[r2SCAN+rVV10] Br3 Ir2 La6 Ru1 [#12]: mean interband ε2 from 800 to 2500 nm = 13